First-principles data

Mg3SeTe3Zn in Pmm2 was studied in PET-MAD-S 1.6 (machine-learned potential), where its cell volume V equals 244.1 Å³ and its number of formula units Z equals 1.

AsSn in P63/mmc was studied in GGA-PBEsol, where its cell volume V equals 95.00 Å³ and its number of atoms in the cell equals 4.